CrB-type YSi was studied in HSE, where its cell volume V (Z = 4) equals 172.4 Å³ and its volume per atom equals 21.55 Å³. Nd2ZnSi3 (space group P6/mmm) was studied in r²SCAN, where its cell volume V equals 246.8 Å³ and its number of atoms in the cell equals 12. Within GGA-PBE, RbBO2 (space group #167) is found to have a cell volume V (hexagonal axes) of 1233 Å³, a number of formula units Z of 18 and a volume per atom of 17.12 Å³. CdZn2Pd3Mg3Ba3 (space group #8) was studied in GGA-PBEsol, where its cell volume V equals 625.9 Å³ and its number of atoms in the cell equals 24. Within r²SCAN+rVV10, GaInSe2 (space group #6) is found to have a cell volume V (8 atoms) of 215.0 Å³. NiMgH3 (space group #221) was studied in SCAN, where its cell volume V equals 35.85 Å³ and its number of atoms in the cell equals 5. Cs2Hg3I8 (space group Cm) was studied in GGA-PBEsol, where its cell volume V (Z = 2) equals 1164 Å³. Within GGA-PBEsol, ZrPbO3 (space group #99) is found to have a cell volume V of 72.12 Å³, a number of formula units Z of 1 and a volume per atom of 14.42 Å³. Within r²SCAN, Cd2Y (space group #191) is found to have a cell volume V (Z = 1) of 73.03 Å³ and a volume per atom of 24.34 Å³. Within r²SCAN, CdCl2 (space group #60) is found to have a cell volume V of 296.0 Å³, a number of atoms in the cell of 12 and a volume per atom of 24.66 Å³. Within LDA, ScNi6C2S2 (space group Pm) is found to have a cell volume V of 133.9 Å³, a number of formula units Z of 1 and a volume per atom of 12.17 Å³. Within r²SCAN+rVV10, C14H16BrNO4 (space group #4) is found to have a cell volume V of 689.0 Å³ and a number of atoms in the cell of 72.